{"compound": "Er2Rh3Ge", "space_group": "R-3m", "method": "DFT (r2SCAN)", "shortest Rh–Ge bond length [angstrom]": 2.52, "shortest Er–Rh bond length [angstrom]": 2.87}
{"compound": "Al6PAs5", "space_group": "Cm", "system": "(010) surface, 12.0 Å film", "method": "DFT-PBEsol", "nearest-neighbor distance averaged over all atoms [angstrom]": 2.413, "slab thickness between the outermost nuclei [angstrom]": 10.48, "min. internuclear distance [angstrom]": 2.353}
{"compound": "K2AgLaCl6", "space_group": "P2_1/c", "method": "r²SCAN+rVV10", "principal EFG component Vzz at the La site [×10²¹ V/m²]": -1.46, "asymmetry parameter η of the La EFG tensor": 0.70, "magnitude of the La quadrupole coupling constant [MHz]": 7.25, "highest-frequency La NQR line [MHz]": 1.47}
{"compound": "Mg5TeSe4", "space_group": "I-4m2", "method": "r²SCAN+rVV10", "net magnetization [μ_B/atom]": 0.00}
{"compound": "B3N2P", "space_group": "Imm2", "method": "DFT (r2SCAN)", "lowest zone-centre optic mode frequency (negative when imaginary) [cm⁻¹]": 385.0}
{"compound": "FeCo2Sn4", "space_group": "I4/mmm", "method": "DFT-PBEsol", "vt (polycrystal) [km s⁻¹]": 1.877, "ΘD (elastic) [K]": 245.6}
{"compound": "PtSnS", "space_group": "P2_13", "experiment": "PtSnS (orthorhombic): density = 10.06 g/cm³ (X-ray density)", "method": "hybrid DFT (HSE06)", "calculated smallest direct band-gap energy Eg,dir [eV]": 1.48, "volumetric mass density [g/cm^3]": 9.97, "energy relative to competing phases [meV/atom]": -83}
{"compound": "zinc-blende palladium hydride", "method": "DFT (r2SCAN)", "modulus of rigidity [GPa]": 26, "Young's modulus [GPa]": 75}
{"compound": "Co2Fe3Sn(PO4)6", "space_group": "P1", "method": "hybrid DFT (HSE06)", "calculated VBM–CBM gap [eV]": 1.03}
{"compound": "Ni4Pt4Cu", "space_group": "I4/mmm", "method": "DFT (r2SCAN)", "V/N [A^3/atom]": 13.1}
{"compound": "SrEuSi", "space_group": "Pnma", "method": "DFT (r2SCAN)", "net magnetization [μ_B/atom]": 0.00}
{"compound": "CaSnZnSb2", "space_group": "Cmc2_1", "method": "DFT-PBEsol", "volumetric mass density [g/cm^3]": 5.865, "nearest-neighbor distance averaged over all atoms [angstrom]": 2.884, "average distance from the Ca site to its 11 nearest neighbors [angstrom]": 3.419}
{"compound": "Pb2HgSeTe2", "space_group": "Imm2", "method": "DFT (r2SCAN)", "D(E) averaged from about 0.2 eV below to about 0.2 eV above EF [states/eV per atom]": 0.295}
{"compound": "CaZn2Se3", "space_group": "Cc", "method": "DFT (r2SCAN)", "E_f [eV atom⁻¹]": -1.19}
{"compound": "R-3m Sb2Te3(0001) on Fm-3m SrS(100)", "method": "r²SCAN+rVV10 with HSE06 band edges", "valence band offset ΔEv (positive if lower in SrS) [eV]": 0.741, "conduction band offset ΔEc (positive if lower in SrS) [eV]": -2.46}
{"compound": "AgGe2As3", "space_group": "Cc", "system": "holes", "method": "r²SCAN+SOC", "remark": "The undoped crystal's own electrons and holes change the coefficient by 10 μV/K or more up to 10²⁰ per cm³ at 300 K, up to 10²⁰ at 600 K and up to 10²¹ at 900 K, and the second set's often at heavier doping and lower temperature too. Those values, of which some even have their sign reversed, hang on the overlap, and on giving electrons and holes the same relaxation time. r2SCAN can close a real gap. HSE06 gives these bands no gap", "Seebeck coefficient at 900 K and a carrier concentration of 1e+18 cm⁻³ [μV/K]": -12, "Seebeck coefficient at 900 K and a carrier concentration of 1e+19 cm⁻³ [μV/K]": -10, "Seebeck coefficient at 900 K and a carrier concentration of 1e+20 cm⁻³ [μV/K]": 8, "Seebeck coefficient at 900 K and a carrier concentration of 1e+21 cm⁻³ [μV/K]": 53}
{"compound": "BC2P", "space_group": "Pna2_1", "method": "DFT (r2SCAN)", "E_f [eV atom⁻¹]": -0.10}
{"compound": "monoclinic hafnium oxide", "space_group": "P2_1/c", "system": "P(Hf) center", "method": "r²SCAN with HSE06 band edges", "transition level ε(+/-) measured from the VBM [eV]": 3.02, "transition level ε(+/-) measured down from the CBM [eV]": 2.67}
{"compound": "FePd4", "space_group": "I4/m", "system": "spins 120° spiral", "method": "DFT-PBEsol", "highest spin magnetic moment among all atomic sites [μ_B]": 3.222, "ΔE vs. the FM-start solution [meV per Fe atom]": 69.25}
{"compound": "Hg2GaC", "space_group": "P2_1/c", "method": "DFT (r2SCAN)", "net magnetization [μ_B/atom]": 0.00}
{"compound": "Mo3Al8(31-2) surface", "space_group": "C2/m", "system": "terminated by Mo3Al8 over Mo3Al8", "method": "DFT (r2SCAN)", "displacement of surface molybdenum atoms away from the middle of the slab [angstrom]": -0.14}
{"compound": "RbAg3Cd(CN)6", "space_group": "P312", "method": "DFT (r2SCAN)", "energy separation between the two highest valence bands [eV]": 0.00}
{"compound": "Mg2Zn3S3Te2", "space_group": "R3m", "method": "DFT (r2SCAN)", "lowest zone-centre optic mode frequency (negative when imaginary) [cm⁻¹]": 30.95, "lattice thermal conductivity (κxx + κyy + κzz)/3 at 300 K [W/m·K]": 6.050, "phonon thermal conductivity perpendicular to the c-axis at 300 K [W/m·K]": 7.208, "directionally averaged lattice thermal conductivity at 300 K without isotope scattering [W/m·K]": 6.274}
{"compound": "InSbSe", "space_group": "Cm", "system": "at 300 K", "method": "r²SCAN+rVV10", "lattice thermal conductivity κL in the a direction [W/m·K]": 2.5, "κ_lat (b axis) [W/m·K]": 5.1, "κ_lat (c axis) [W/m·K]": 1.5}
{"compound": "MoIBr3", "space_group": "C2/m", "method": "r²SCAN+U+rVV10", "V/N [A^3/atom]": 30.2}
{"compound": "Ru2GeSb", "space_group": "Pmc2_1", "method": "hybrid DFT (HSE06)", "calculated VBM–CBM gap [eV]": 0.00}
{"compound": "Ba2WO3F4", "space_group": "Cc", "system": "S(F) center, site 4a at 0.46 0.17 0.19, in the growth that favours it most", "method": "r²SCAN with HSE06 band edges", "remark": "further charges may be stable", "ΔEf(q = +3) with the Fermi energy at the VBM [eV]": -5.42, "ΔEf(q = 0) with the Fermi energy at the VBM [eV]": 2.43, "ΔEf(q = -1) with the Fermi energy at the VBM [eV]": 5.63}
{"compound": "SiC", "space_group": "C2/c", "experiment": "SiC (α, P63mc): band gap = 3.03 eV", "method": "hybrid DFT (HSE06)", "calculated VBM–CBM gap [eV]": 3.25}
{"compound": "Cu3NbTe3S", "space_group": "R3m", "method": "r²SCAN+rVV10", "shortest Nb–S bond length [angstrom]": 2.32, "shortest Cu–S bond length [angstrom]": 2.33, "shortest Cu–Te bond length [angstrom]": 2.59}
{"compound": "MgCd2ZnO4", "space_group": "Imma", "method": "DFT (r2SCAN)", "mean Bader charge on magnesium atoms [e]": 1.75, "mean Bader charge on cadmium atoms [e]": 1.23, "mean Bader charge on zinc atoms [e]": 1.32, "mean Bader charge on oxygen atoms [e]": -1.38}
{"compound": "Ge2Sb2Te5 (0001) [P-3m1] on a RbLaS2 (0001) [R-3m] substrate", "method": "r²SCAN+rVV10", "work of separation per unit area [J/m²]": 0.22, "shortest distance across the interface [angstrom]": 3.82, "interface dipole Δ [eV]": 1.92}
{"compound": "AlBN2", "space_group": "P-4m2", "method": "hybrid DFT (HSE06)", "calculated min. direct gap [eV]": 4.408}